DFT results

Formula	Symmetry	Case	Method	Harmonic heat capacity at 298 K by a learned potential [J/(mol K)]	experiment
AlB2-type VB2	P6/mmm, no. 191	element: V	a learned potential, harmonic, at constant volume, without any electrons' part, on a structure that the potential relaxed and DFT didn't	44.1	heat capacity 46.98 J/(mol K) (298 K)
Be2C	Fm-3m	-	a learned potential, harmonic, at constant volume, without any electrons' part, on a structure that the potential relaxed and DFT didn't	37.2	heat capacity 10.34 cal/(mol K) (298.15 K)
Sc4TiN5	I4/mmm	-	a learned potential, harmonic, at constant volume, without any electrons' part, on a structure that the potential relaxed and DFT didn't	183	-
trigonal NaSr2C6S2	P3m1, no. 156	-	a learned potential, harmonic, at constant volume, on a structure that the potential relaxed and DFT didn't	173	-
trigonal Al8Hf3N12	P31m, no. 157	-	a learned potential, harmonic, at constant volume, without any electrons' part, on a structure that the potential relaxed and DFT didn't	375	-
orthorhombic BaAu2SiSe4	C222_1, no. 20	-	a learned potential, harmonic, at constant volume, without any electrons' part, on a structure that the potential relaxed and DFT didn't	187.2	-
BaBiSbSe2	P21/m	-	PET-MAD, harmonic, at constant volume, on a structure that the potential relaxed and DFT didn't	122.0	-
Al2Ge3N4	P21	-	PET-MAD, harmonic, at constant volume, on a structure that the potential relaxed and DFT didn't	155.7	-